r²SCAN predicts that Hf2Cu2Sn in P4/mbm has a reflectance (450 nm) of 49 %, a reflectance (550 nm) of 50 %, a reflectance (633 nm) of 54 % and a reflectance (650 nm) of 54 %.
r²SCAN predicts that SnK2SeTe in No. 11 has an energy of formation of -0.98 eV/atom.
r2SCAN with spin–orbit coupling predicts that electrons in CsSn2Br5 in I4/mcm has a highest power factor over relaxation time (with a coefficient of at least 100 microvolt per K, 300 K) of 7.1 ×10¹⁰ W/(m K² s) and a highest power factor over relaxation time (with a coefficient of at least 100 microvolt per K, 600 K) of 14 ×10¹⁰ W/(m K² s).
r2SCAN+rVV10 gives C5H11N13O7 in No. 2 a distance to the next valence band of 0.13 eV.